Y6GeP2Se3 (space group C2/m) was studied in r2SCAN, where its mean net atomic charge of Y from Bader analysis equals 1.78 e, its mean net atomic charge of Ge from Bader analysis equals -2.12 e, its mean net atomic charge of P from Bader analysis equals -2.03 e and its mean net atomic charge of Se from Bader analysis equals -1.51 e. LaMoF6 (space group C2/m) was studied in r2SCAN+U, where its 2p-projected electron count per F site in the occupied bands equals 5.5 and its DOS-weighted average of E − E_VBM over occupied F 2p states equals -4.30 eV. Cs2NaInBr4 (space group P2/m) was studied in SevenNet-l3i5 (machine-learned potential), where its minimum optical phonon frequency ω_min at the Γ point (imaginary modes negative) equals 19.63 cm^-1. C20H12N4NiS8 (space group P-1) (at 2 GPa) was studied in HISS, where its magnetization M equals 0.0 μ_B/atom. Within vdW-DF3-opt1, Bi3GaO (space group Pm-3m) is found to have a minimum optical phonon frequency ω_min at the Γ point (imaginary modes negative) of -41.28 cm^-1. BaSr2CaSe4 (space group P2/m) was studied in r2SCAN and r2SCAN+rVV10, where its highest polar LO phonon frequency equals 219 cm^-1. Ni2AlGe3 (space group C222_1) was studied in r2SCAN, where its shortest Ni–Ge bond length equals 2.44 angstrom and its shortest Ni–Al bond length equals 2.45 angstrom. Substitutional antimony on the germanium site in Ca4GeN4 (space group P2_1/c) (at the chemical potential limit most favorable to the defect) was studied in r2SCAN with HSE06 band edges (remark: further charges may be stable), where its formation energy for EF in the middle of the band gap equals 2.66 eV. Within r2SCAN, Pt4Cu3Ga (space group P4/mmm) is found to have a 5d-projected electron count per Pt site in the occupied bands of 9.1, an occupied Pt 5d band centre relative to EF of -3.38 eV, a 3d-projected electron count per Cu site in the occupied bands of 9.7, an occupied Cu 3d band centre relative to EF of -2.43 eV, a 4s-projected electron count per Ga site in the occupied bands of 1.2 and an occupied Ga 4s band centre relative to EF of -7.84 eV. Within r2SCAN+rVV10, La2IrBr (space group R-3m) is found to have a density of states at the Fermi level of 0.33 per eV per atom. MnPd4 (space group I4/m) was studied in r2SCAN+DMFT at 600 K with a fixed double counting, where its relative change in ρ at one-tenth of the assumed scattering rate equals 75 %. Within HSE06, Na4HF3 (space group Pm-3m) is found to have an average volume per atom of 13 Å^3/atom. Al10Ge2O19 (space group Cmc2_1) was studied in r2SCAN, where its εs equals 7. Within r2SCAN+rVV10, NaZnAsS3 (space group P2_1/m) is found to have a m*_DOS (electrons) of 0.87 m_0, an effective density of states for electrons at room temperature of 2e+19 cm^-3, an energy offset of the second conduction band from the first of 0.79 eV, a mh* of 1.1 m_0, a hole DOS effective mass of 2.9 m_0 and an effective density of states in the valence band at room temperature of 1.3e+20 cm^-3. Within HSE06, VMnGa2 (space group F-43m) (remark: doubtful: the cell is unstable against strain in DFT) is found to have a C11 of 146.6 GPa, a C12 of 212.3 GPa and a C44 of -629.8 GPa. Y4NiAl (space group F-43m) was studied in r2SCAN, where its average volume per atom equals 25 Å^3/atom. Within r2SCAN+SOC, p-type transport in CuBSe2 (space group C2/m) (remark: The undoped crystal's own electrons and holes change the coefficient by 10 μV/K or more up to 10²¹ per cm³ at 300 K, up to 10²¹ at 600 K and up to 10²¹ at 900 K, and the second set's often at heavier doping and lower temperature too. Those values hang on the overlap, and on giving electrons and holes the same relaxation time. r2SCAN can close a real gap) is found to have a maximum PF/τ at room temperature of 2.7 ×10¹⁰ W/(m K² s), a maximum PF/τ at 600 K of 7.6 ×10¹⁰ W/(m K² s) and a maximum PF/τ at 900 K of 10 ×10¹⁰ W/(m K² s). RbGaP4O12 (space group C2/m) was studied in HSE06, where its computed bandgap equals 6.9 eV. Nb5Pb (space group Cmmm) was studied in WC, where its computed bandgap equals 0.0 eV. Y3Sc2Sn3 (space group P6_3/mcm) was studied in r2SCAN, where its volume dependence of the magnetic moment, ∂ln m/∂ln V equals 3.24 and its bulk modulus B equals 69.7 GPa. GeNF (space group Cmc2_1) was studied in r2SCAN+rVV10 (remark: elastically unstable), where its calculated density equals 4.63 g/cm^3. Cs3KNp2Se6 (space group C2/m) was studied in r2SCAN+rVV10, where its K-site Vzz equals 2.15 ×10²¹ V/m², its asymmetry parameter of the electric field gradient at K equals 0.65, its size of the K NMR quadrupolar coupling CQ equals 3.13 MHz and its K NQR frequency ν_NQR (highest line) equals 1.67 MHz. Ag2InGaTe4 (space group I-4) was studied in an optimally tuned hybrid (PBE-based), where its short-range HFX fraction αSR (tuned) equals 30.5 % and its Wannier spread Ω of the orbital used for tuning equals 3.31 Å². Within r2SCAN, the Pd5AuGe (100) surface (space group P4/mmm) (outermost layer Pd2Au, subsurface Pd3Ge) is found to have a WF of 4.8 eV.